DFT results

crystal, symmetry, system, functional, remark, work function Φ [eV]
InBi(001), #129, Bi termination above 2 In, r²SCAN+rVV10, -, 4.46
La3SnC(101), #62, -, r²SCAN, -, 3.00
YTaN2(010), #62, -, r²SCAN, -, 3.48
infinite-layer LaNiO2(101), -, a half layer of O termination above LaNiO, r²SCAN, -, 3.07
NdCoSi3(100), #107, NdCoSi3 termination above NdCoSi3, r²SCAN, -, 4.02
Cs2WBr6(110), #225, t_film = 11.2 Å, r²SCAN, -, 4.43
zeta′-Ag2Ga(10-10), -, "Ag termination above Ga, Ag and Ag2Ga", r²SCAN, -, 4.45
GeSi15(21-1), #2, GeSi15 termination above GeSi15, r²SCAN, -, 4.85
tetragonal CaSi2(001), -, a half layer of Si termination above Si, r²SCAN, -, 5.39
ReN2H(10-10), #186, -, r²SCAN+rVV10, -, 4.19
Y2Pt2In, P4/mbm, "(110) surface, ending in Y over Pt", r²SCAN, -, 3.18
YCu2Sn2(102), #129, Cu termination above Y, r²SCAN, -, 4.20
ZrNb2Mo2, Cmcm, "(001) surface, 9.3 Å film", GGA-PBEsol, -, 4.51
Ti2Mn3Si(10-10), #194, t_film = 12.2 Å, GGA-PBEsol, -, 4.40
AlTiN2(100), #123, a half layer of TiN termination above AlN, r²SCAN, -, 2.38
Ba2InGa3Al4(100), #115, BaGa2Al2 termination above BaInGaAl2, r²SCAN, -, 3.47
Ca2Ag, -, "(10-10) film, thickness ~7 Å, La replacing the outermost Ca atoms", HSE, -, 2.76
Mg2Sn5(101), #127, t_film = 7.7 Å, EV93, -, 3.49
TiNbMo4Ru2(10-10), #166, t_film = 3.8 Å, HSE, -, 3.87
Li2Ta3N5, C2/m, (001) surface, r²SCAN, -, 3.12
Mg5Pd6Si, Cmmm, "(021) surface, ending in half a plane of Pd over Mg, Pd and Mg", r²SCAN, -, 3.82
LaNi2In(100), #51, Ni termination above LaNiIn, r²SCAN, -, 3.74
Zr2Cr4Si5(101), #72, Si termination above Zr and Si, r²SCAN, -, 4.09
HfMn2P2, -, "(100) film, about 8 Å thick (on the ordered crystal's own axes)", r²SCAN, doubtful, 4.27